DFT results

* Th(NO$_3$)$_2$(OH)$_2$·2H$_2$O (C2/c, no. 15): r2SCAN+rVV10 bulk-to-shear modulus ratio 2.11, compressional wave velocity 4.18 km s⁻¹, transverse wave speed c$_T$ 2.25 km s⁻¹, v$_m$ 2.51 km s⁻¹, Θ$_D$ 355 K, theoretical minimum κ$_L$ 1.1 W m⁻¹ K⁻¹
* Nb$_5$Mo$_4$Al (P4/mmm, no. 123): r2SCAN (remark: metallic, and in good metals electrons carry most of the heat) bulk-to-shear modulus ratio 2.69, compressional wave velocity 5.94 km s⁻¹, transverse wave speed c$_T$ 2.96 km s⁻¹, v$_m$ 3.32 km s⁻¹, Θ$_D$ 387 K, theoretical minimum κ$_L$ 1.0 W m⁻¹ K⁻¹
* GdWO4Cl (C2/m): r2SCAN bulk-to-shear modulus ratio 3.74, compressional wave velocity 4.16 km s⁻¹, transverse wave speed c$_T$ 1.85 km s⁻¹, v$_m$ 2.09 km s⁻¹, Θ$_D$ 237 K, theoretical minimum κ$_L$ 0.64 W m⁻¹ K⁻¹
* anti-Ruddlesden-Popper Sr$_4$Sb$_2$O (I4/mmm, no. 139): r2SCAN+rVV10 bulk-to-shear modulus ratio 1.48, compressional wave velocity 4.25 km s⁻¹, transverse wave speed c$_T$ 2.53 km s⁻¹, v$_m$ 2.80 km s⁻¹, Θ$_D$ 268 K, theoretical minimum κ$_L$ 0.53 W m⁻¹ K⁻¹
* TaNi$_5$Al$_4$ (P4/mmm, no. 123): r2SCAN (remark: metallic, and in good metals electrons carry most of the heat) bulk-to-shear modulus ratio 2.34, compressional wave velocity 6.08 km s⁻¹, transverse wave speed c$_T$ 3.17 km s⁻¹, v$_m$ 3.55 km s⁻¹, Θ$_D$ 459 K, theoretical minimum κ$_L$ 1.3 W m⁻¹ K⁻¹
* C$_7$H$_6$Cl$_4$N$_2$O$_2$ (Cc, no. 9): r2SCAN+rVV10 bulk-to-shear modulus ratio 2.68, compressional wave velocity 3.44 km s⁻¹, transverse wave speed c$_T$ 1.72 km s⁻¹, v$_m$ 1.93 km s⁻¹, Θ$_D$ 245 K, theoretical minimum κ$_L$ 0.70 W m⁻¹ K⁻¹
* Rb$_3$LaY$_2$Te$_6$ (C2/m, no. 12): r2SCAN+rVV10 bulk-to-shear modulus ratio 1.69, compressional wave velocity 3.35 km s⁻¹, transverse wave speed c$_T$ 1.93 km s⁻¹, v$_m$ 2.14 km s⁻¹, Θ$_D$ 190 K, theoretical minimum κ$_L$ 0.35 W m⁻¹ K⁻¹
* Ba$_8$Rh$_2$O (C2/m, no. 12): r2SCAN+rVV10 bulk-to-shear modulus ratio 2.66, compressional wave velocity 2.20 km s⁻¹, transverse wave speed c$_T$ 1.10 km s⁻¹, v$_m$ 1.24 km s⁻¹, Θ$_D$ 105 K, theoretical minimum κ$_L$ 0.20 W m⁻¹ K⁻¹
* Sc$_3$AgAl$_3$Sn$_2$ (P$\bar{6}$2m, no. 189): r2SCAN (remark: metallic, and in good metals electrons carry most of the heat) bulk-to-shear modulus ratio 2.04, compressional wave velocity 5.23 km s⁻¹, transverse wave speed c$_T$ 2.85 km s⁻¹, v$_m$ 3.18 km s⁻¹, Θ$_D$ 348 K, theoretical minimum κ$_L$ 0.82 W m⁻¹ K⁻¹
* Sc$_2$ZnAl$_3$ (Fmmm, no. 69): r2SCAN (remark: metallic, and in good metals electrons carry most of the heat) bulk-to-shear modulus ratio 1.21, compressional wave velocity 7.16 km s⁻¹, transverse wave speed c$_T$ 4.49 km s⁻¹, v$_m$ 4.94 km s⁻¹, Θ$_D$ 562 K, theoretical minimum κ$_L$ 1.3 W m⁻¹ K⁻¹
* C8H4N2 (P21/c): r2SCAN+rVV10 bulk-to-shear modulus ratio 2.51, compressional wave velocity 3.79 km s⁻¹, transverse wave speed c$_T$ 1.93 km s⁻¹, v$_m$ 2.16 km s⁻¹, Θ$_D$ 291 K, theoretical minimum κ$_L$ 0.87 W m⁻¹ K⁻¹
* CaYCu$_2$Sn$_2$ (P$\bar{3}$m1, no. 164): r2SCAN (remark: metallic, and in good metals electrons carry most of the heat) bulk-to-shear modulus ratio 1.57, compressional wave velocity 4.31 km s⁻¹, transverse wave speed c$_T$ 2.53 km s⁻¹, v$_m$ 2.81 km s⁻¹, Θ$_D$ 296 K, theoretical minimum κ$_L$ 0.65 W m⁻¹ K⁻¹
* NdMnSi$_2$ (Cmcm, no. 63): r2SCAN (remark: metallic, and in good metals electrons carry most of the heat) bulk-to-shear modulus ratio 1.24, compressional wave velocity 5.55 km s⁻¹, transverse wave speed c$_T$ 3.46 km s⁻¹, v$_m$ 3.81 km s⁻¹, Θ$_D$ 429 K, theoretical minimum κ$_L$ 0.99 W m⁻¹ K⁻¹
* Pr$_2$Mo$_2$C$_3$ (P2$_1$/c, no. 14): r2SCAN (remark: metallic, and in good metals electrons carry most of the heat) bulk-to-shear modulus ratio 2.33, compressional wave velocity 5.64 km s⁻¹, transverse wave speed c$_T$ 2.94 km s⁻¹, v$_m$ 3.29 km s⁻¹, Θ$_D$ 388 K, theoretical minimum κ$_L$ 1.0 W m⁻¹ K⁻¹
* Ti$_3$PdN (Imma, no. 74): r2SCAN (remark: metallic, and in good metals electrons carry most of the heat) bulk-to-shear modulus ratio 2.33, compressional wave velocity 6.94 km s⁻¹, transverse wave speed c$_T$ 3.62 km s⁻¹, v$_m$ 4.05 km s⁻¹, Θ$_D$ 504 K, theoretical minimum κ$_L$ 1.4 W m⁻¹ K⁻¹
* Ba$_3$GaAs$_3$ (Pnma, no. 62): r2SCAN+rVV10 bulk-to-shear modulus ratio 1.94, compressional wave velocity 3.67 km s⁻¹, transverse wave speed c$_T$ 2.03 km s⁻¹, v$_m$ 2.26 km s⁻¹, Θ$_D$ 211 K, theoretical minimum κ$_L$ 0.42 W m⁻¹ K⁻¹